DFT results

HfZrMo₄ in F4̄3m was studied in PET-OMat-S (machine-learned potential), where its volume of the conventional unit cell equals 437.4 Å³ and its number of formula units Z equals 4.

Ga3AlO6 in R-3 was studied in GFN1-xTB (tight binding), where its unit-cell volume (hexagonal axes) equals 642.2 Å³ and its number of atoms in the cell equals 60.

Within MACE-MPA-0 (machine-learned potential), disodium peroxide in Pm3̄m is found to have a conventional cell volume (2 atoms) of 24.20 Å³ and a volume per atom of 12.10 Å³.

Within r2SCAN, rubidium calcium tantalate in Amm2 is found to have a unit cell volume (Z = 2) of 460.5 Å³ and a volume per atom of 14.39 Å³.

Within PET-OMat-S (machine-learned potential), Fe₂Sn in Cmmm is found to have a unit cell volume of 91.02 Å³, a number of atoms in the cell of 6 and a volume per atom of 15.17 Å³.

gallium(II) telluride in I4/mcm was studied in PET-MAD-S 1.6 (machine-learned potential), where its unit cell volume equals 463.4 Å³ and its number of atoms in the cell equals 16.

Within r2SCAN, Nb4MoSe10 in R3m is found to have a unit cell volume (hexagonal axes) of 1041 Å³ and a number of formula units Z of 3.

MnFe2PdNi2 in P4mm was studied in HSE06 (remark: doubtful: it relaxed to a cell whose proportions differ from the given one's by over 8%), where its cell volume V (Z = 1) equals 80.09 Å³.

BaPt4Ga in F-43m was studied in HSE12s+SOC, where its conventional cell volume (24 atoms) equals 457.1 Å³ and its volume per atom equals 19.05 Å³.

Within LDA, HfZr₂O₆ in Immm is found to have a volume of the conventional unit cell (18 atoms) of 189.5 Å³ and a volume per atom of 10.53 Å³.

Within PET-OMAD-S (machine-learned potential), perovskite-type LaRh₃B is found to have a cell volume V of 76.10 Å³ and a number of formula units Z of 1.

Within MS-PBEl, Ca₅NbO₆ in C2/m is found to have a unit cell volume (Z = 2) of 324.7 Å³.